Calculated properties

r2SCAN gives CuPt5W4 [P4/mmm] a lightness (L*) of 81, an a* (CIELAB colour) of 1, a colour coordinate b* of -1 and a C* value in CIELAB color space of 2.
r2SCAN gives AlCuHfNi [P63mc] a minimum Ni–Al interatomic distance of 2.45 Å, a minimum Cu–Al interatomic distance of 2.51 Å and a minimum Hf–Cu interatomic distance of 2.65 Å.